Computed values

* rhombohedral LaY2Al9 (space group #166): SevenNet-l3i5 (machine-learned potential) volume per atom 20 A^3/atom
* orthorhombic LiCaP (space group #62): r²SCAN shifted to the HSE06 gap static refractive index n(0) 2.68, electronic dielectric constant 7.16, refractive index at 589 nm 3.00, long-wavelength birefringence 0.029, Δn at 589 nm 0.034, direct absorption onset at α = 1 μm⁻¹ 2.54 eV
* orthorhombic YCo2Zn5 (space group #71): r2SCAN meta-GGA density of states at the Fermi energy 0.40 per eV per atom
* monoclinic Ca5SnTe6 (space group #12): HSE06 hybrid DFT computed minimum direct energy gap 2.67 eV, bandgap calculated with spin–orbit coupling (SOC) 2.22 eV, computed Eg^dir (with SOC) 2.61 eV
* ScRhS (space group F-43m): r2SCAN meta-GGA volume per atom 17 A^3/atom
* β-Ge3N4: a learned potential, quasi-harmonic to first order, on a structure that the potential relaxed and DFT didn't MLIP-predicted CLTE at T = 300 K, averaged over the three axes 1.3 ppm/K, average coefficient of linear thermal expansion between 300 and 1000 K from a machine-learned interatomic potential 2.6 ppm/K, Grüneisen parameter γ at 300 K (MLIP) 0.36, (∂P/∂T)_V at 300 K from a machine-learned interatomic potential 0.79 MPa/K, a-axis CTE at 300 K (MLIP) 1.0 ppm/K, αb (300 K, MLIP) 1.0 ppm/K
* cubic Sr2YFeO6 (space group #225): HSE06 hybrid DFT (remark: not the ground state) lowest optical phonon frequency at Γ (imaginary shown as negative) -123.2 cm^-1
* SiO2 (space group I41/amd), +1% uniaxial strain along [100]: DFT (PBEsol) ΔE vs. the undeformed cell 0.712 meV per atom, uniaxial stress σ (positive in tension) 1.140 GPa
* Sr4Cu2O7 (space group P21/c): HSE06 hybrid DFT computed bandgap energy 2.2 eV
* rhombohedral SrMg2Au2Ge2 (space group #166): r2SCAN meta-GGA lightness in the CIE L*a*b* color space 69, colour parameter a* 0.00, yellowness (b*) 3, metric chroma C*ab 3
* Ca3(BO3)P (space group P63/mmc): HSE06 hybrid DFT computed bandgap energy 3.3 eV
* tetragonal ZrOS (space group P4/nmm): HSE06 with spin–orbit coupling Seebeck coefficient along a at zero doping and T = 900 K -246 μV K⁻¹, c-axis Seebeck coefficient αc (undoped, T = 900 K) -247 μV K⁻¹